Crystal, Space group, Theory, Unit cell volume (4 atoms) [Å³]
WAlN2, P3m1, AM05, 44.00